Computed values

| crystal | space group | case | method | result |
|---|---|---|---|---|
| tetragonal La2Sr3Te10 | I4/mmm, #139 | - | rev-vdW-DF2 | ρ_calc 6.08 g/cm3; formation energy with respect to competing phases 73 meV atom⁻¹; density of states at the Fermi energy 0.34 per eV per atom |
| BiGe4Te5 | Immm | - | r²SCAN+rVV10 | ρ_calc 6.83 g/cm3; formation energy with respect to competing phases 122 meV atom⁻¹; atomisation energy per atom 3.11 eV atom⁻¹; density of states at the Fermi energy 0.36 per eV per atom |
| triclinic WNbGaS5 | P1, #1 | no spin | r²SCAN+rVV10 | ρ_calc 5.42 g/cm3; atomisation energy per atom 5.17 eV atom⁻¹; density of states at the Fermi energy 0.344 per eV per atom |
| Ca3La4Co2 | C2/m | - | r2SCAN meta-GGA | ρ_calc 4.09 g/cm3 |